DFT results

Calculations on Ti3Pt4 (I4/mmm, tetragonal) with PBEsol yield a cell volume V of 217.6 Å³ and a number of atoms in the cell of 14.
With r²SCAN, we obtain for Li5Mn2N4 (P-42m, tetragonal) a cell volume of 110.9 Å³, a number of formula units Z of 1 and a volume per atom of 10.08 Å³.
With PET-OMat-S (machine-learned potential), we obtain for CsNa2CuS2 (I4/mmm) a volume of the unit cell (12 atoms) of 342.3 Å³ and a volume per atom of 28.52 Å³.
With r²SCAN, we obtain for HgAlF5 (Immm, orthorhombic) a cell volume of 192.2 Å³, a number of formula units Z of 2 and a volume per atom of 13.73 Å³.
With r²SCAN, we obtain for Sr2Ti2O5 (P4/mmm, tetragonal) a unit cell volume of 117.5 Å³ and a number of formula units Z of 1.
With r²SCAN, we obtain for La3Cu3As4 (I-43d, cubic) a unit cell volume (Z = 4) of 844.0 Å³.
Calculations on Sr2YScAu4Zn4 (C2/m, monoclinic) with r²SCAN yield a volume of the conventional unit cell of 533.1 Å³, a number of formula units Z of 2 and a volume per atom of 22.21 Å³.
With PBEsol, we obtain for K3Ag3Sb2 (R-3m) a cell volume (hexagonal axes) of 717.0 Å³ and a number of formula units Z of 3.
With r²SCAN, we obtain for In6AlP3As4 (R3m, rhombohedral) a unit cell volume (hexagonal axes) of 895.5 Å³, a number of formula units Z of 3 and a volume per atom of 21.32 Å³.
Calculations on C2H6IBi (Pbca, orthorhombic) with optB88-vdW yield a conventional cell volume of 1249 Å³ and a number of formula units Z of 8.
With PET-OMat-S (machine-learned potential), we obtain for Au4CuSi (P4/mmm, tetragonal) a volume of the unit cell (Z = 1) of 108.8 Å³.
Calculations on Ta3O2 (P4/mmm, tetragonal) with r²SCAN yield a conventional cell volume of 72.25 Å³ and a number of atoms in the cell of 5.
With r²SCAN, we obtain for Ca4RhAg2 (R-3m, rhombohedral) a conventional cell volume (hexagonal axes) of 555.9 Å³, a number of atoms in the cell of 21 and a volume per atom of 26.47 Å³.
Calculations on Ge2As2Te5 (P-3m1, trigonal) with r²SCAN+D4 yield a cell volume V (Z = 1) of 246.9 Å³.
With PET-OMAD-S (machine-learned potential), we obtain for YSc4GaN6 (P-3m1) a unit cell volume of 136.3 Å³ and a number of formula units Z of 1.
Calculations on defect chalcopyrite mercury indium selenide with r²SCAN+rVV10 yield a unit cell volume of 399.7 Å³ and a number of atoms in the cell of 14.
With r²SCAN, we obtain for Ca2MgAuN (P4/mmm, tetragonal) a unit cell volume (Z = 1) of 99.18 Å³.
Calculations on YNbN2O (Pmc21, orthorhombic) with PBEsol yield a cell volume V (Z = 2) of 128.0 Å³.
With PET-MAD-S 1.6 (machine-learned potential), we obtain for CuHgAs (P63mc, hexagonal) a volume of the unit cell (Z = 2) of 129.0 Å³.
Calculations on Na2AgSb (F-43m, cubic) with r²SCAN+rVV10 yield a unit cell volume of 347.4 Å³, a number of atoms in the cell of 16 and a volume per atom of 21.71 Å³.
With MACE-MPA-0 (machine-learned potential), we obtain for Mo2IrCo (P3m1) a cell volume (4 atoms) of 56.18 Å³.
With r²SCAN, we obtain for ordered Y2NBr0.5Cl2.5 (Cm, monoclinic) a conventional cell volume (24 atoms) of 561.7 Å³.
Calculations on HT-TiPtGe with PBEsol yield a cell volume V of 183.8 Å³, a number of atoms in the cell of 12 and a volume per atom of 15.31 Å³.
With r²SCAN, we obtain for Sr4SnTe5 (R-3m, rhombohedral) a unit-cell volume (hexagonal axes) of 1104 Å³ and a number of atoms in the cell of 30.